Calculated properties

formula & space group & system & functional & remark & result \\
\hline
Nb2WMo4 & R3m & Sn substituting for Nb (site 1 of 2), 1 in 8 & r2SCAN & - & substitution energy 1.01 eV \\
InPtMg$_3$ & #59 & - & r2SCAN & - & density of states at the Fermi energy including spin-orbit interaction 0.33 per eV per atom \\
enargite-type Cu$_3$PSe$_4$ & - & - & r2SCAN & - & energy above the ground-state hull 0.0 meV atom⁻¹; atomization energy per atom 3.35 eV per atom; density 5.47 g cm⁻³ \\
GaKSb & #59 & - & r2SCAN+rVV10 & - & density of states at the Fermi energy including spin-orbit interaction 0.19 per eV per atom \\
W2Rh3Ir3 & P-6m2 & - & r2SCAN & - & nearest-neighbour Rh–Ir distance 2.70 Å; nearest-neighbour W–Ir distance 2.70 Å; nearest-neighbour W–Rh distance 2.70 Å \\
Pt$_3$Pd$_{12}$Mn & #123 & - & r2SCAN & - & ħω_p 4.68 eV; rms Fermi velocity ⟨v_F²⟩^(1/2) 3.08 ×10⁵ m/s; ρλ 9.43 ×10⁻¹⁶ Ω m²; smallest principal plasma frequency 3.86 eV; Drude plasma energy (maximum over directions) 5.04 eV; resistivity–mean free path product along the best axis 8.03 ×10⁻¹⁶ Ω m² \\
La$_8$AsP$_3$Te$_4$ & #166 & - & r2SCAN+rVV10 & - & B$_0$ 68 GPa \\
BiGeSbO$_6$ & #149 & - & r2SCAN & - & V/N 12.8 Å³ per atom \\
PbBiCuO2Te & P4/nmm & orbitals: Bi Cu O Pb Te & r2SCAN+rVV10 & - & Bi p contribution to the monolayer conduction band minimum 35 %; monolayer CBM Cu(s) fraction 23 %; Cu d character at the conduction band minimum of the free-standing monolayer 7 %; monolayer CBM O(s) fraction 9 %; O p contribution to the monolayer conduction band minimum 2 %; monolayer CBM Pb(s) fraction 0.00 % \\
NiCuSbS$_3$ & #19 & recoil-free γ-ray resonance absorption by antimony-121 & r2SCAN & - & Sb Mössbauer shift δ (w.r.t. InSb) -4.73 mm/s; antimony nuclear quadrupole coupling e²Qq 9.87 mm/s; V$_{zz}$(Sb) -22.5 ×10²¹ V/m²; η$_Q$(Sb) 0.42 \\
Pb$_3$Sb$_2$Te$_2$S$_4$ & #166 & - & r2SCAN+rVV10 & - & bulk modulus divided by modulus of rigidity 1.62; speed of longitudinal sound waves 3.30 km s⁻¹; transverse acoustic velocity 1.92 km s⁻¹; mean acoustic wave velocity 2.13 km s⁻¹; Debye temperature θ$_D$ 209 K; κ$_{min}$ 0.43 W m⁻¹ K⁻¹ \\
AuAgC$_2$N$_2$S$_2$ & #9 & - & r2SCAN & - & m$_e$* 0.59 mₑ \\
BaMnO3 & P-6m2 & - & r2SCAN+U shifted to the HSE06 gap & - & direct absorption onset at α = 1 μm⁻¹ 3.67 eV; calculated blueshift of the absorption onset from the bandgap 0.17 eV; direct absorption onset at α = 10 μm⁻¹ 3.75 eV; direct absorption coefficient at 589 nm 0.00 per μm; ideal solar conversion efficiency of a 0.5 micron thick PV cell without phonon-assisted absorption 0.7 % \\
Y$_2$La$_4$C$_3$Se$_3$ & #12 & - & r2SCAN & - & V/N 23.4 Å³ per atom \\
NbPdBi & I4/mmm & - & r2SCAN & elastically unstable & density 11.1 g cm⁻³ \\
Zn$_2$Ag$_3$Ca$_2$ & #12 & - & r2SCAN & - & elastic stiffness constant C$_{46}$ 3.6 GPa \\
C8H12BrNO3 & P1 & - & r2SCAN+rVV10 & - & nearest-neighbour C–H distance 1.08 Å; nearest-neighbour O–N distance 1.27 Å; nearest-neighbour C–O distance 1.42 Å; nearest-neighbour C–Br distance 1.95 Å \\
GeO$_2$(10$\bar{1}$0) [P3$_1$21]/YScO$_3$(110) [Pnma] & - & - & r2SCAN+rVV10 with HSE06 band edges & - & valence band offset (GeO$_2$ relative to YScO$_3$) -0.879 eV; conduction band offset (GeO$_2$ relative to YScO$_3$) -1.75 eV \\
BiAu$_3$Sr$_2$ & #69 & - & r2SCAN & - & width of the hyperbolic frequency range 0.15 eV; ⟨ε$_2$^inter⟩ (800–2500 nm) 22 \\
Fe2Pd2Ni5 & C2/m & -1.5% biaxial strain in the (010) plane & PBEsol+DMFT & - & largest lasting magnetic moment of any d shell in the paramagnetic regime 2.599 μB; largest instantaneous d-shell magnetic moment 2.802 μB \\
SrKPO$_4$ & #62 & - & r2SCAN & - & b-axis hole mass m$_h$,b 2.8 mₑ; hole effective mass along [001] 4.2 mₑ; effective hole mass parallel to a 7.2 mₑ \\
Zr6PtSb2 & P-62m & 121Sb Mössbauer spectrum & r2SCAN & - & Sb Mössbauer shift δ (w.r.t. InSb) 2.15 mm/s; antimony nuclear quadrupole coupling e²Qq -0.81 mm/s; V$_{zz}$(Sb) 1.85 ×10²¹ V/m²; η$_Q$(Sb) 0.00 \\
NiRu$_2$W & #123 & [001] axis strained uniaxially by +2% & MACE-MPA-0 (machine-learned potential) & without LO-TO splitting & highest-frequency Γ mode without LO–TO splitting 201 cm⁻¹ \\
AuFrS & #63 & - & r2SCAN+rVV10 & - & nearest-neighbour Au–S distance 2.32 Å; nearest-neighbour Fr–S distance 3.58 Å \\